compound  symmetry  theory  remark  result
amorphous Al2O3 on GaP(001)  -  r2SCAN with dielectric-dependent hybrid r2SCAN band edges  a learned potential made the glass; this method failed its lab check  hole tunneling barrier 3.56 eV; internal photoemission threshold 3.80 eV
Y6CS2  #12  r2SCAN+rVV10  -  elastic modulus c44 30.5 GPa; elastic modulus c55 43.1 GPa; elastic modulus c66 36.3 GPa; elastic modulus c15 -8.0 GPa; elastic modulus c25 4.9 GPa; elastic modulus c35 9.5 GPa
Na3Sc2NpS6  C2/m  r2SCAN  -  calculated band gap 0.79 eV
Ca5Ge2P6  #55  r2SCAN  -  density of states effective mass for electrons 0.21 mₑ; effective conduction band density of states (300 K) 2.4e+18 cm^-3; spacing of the two lowest CBs 0.45 eV; effective mass (holes) 0.53 mₑ; hole DOS mass m_dh 2.2 mₑ; effective density of states for holes at room temperature 8e+19 cm^-3